Calculated properties

As4 Cd1 Ge2 Mg1 (space group I-4, #82), at 600 K / r2SCAN+rVV10 / frequency below which heat is carried in 100 nm grains (50%): 47 cm-1 / frequency below which heat is carried in 100 nm grains (90%): 131 cm-1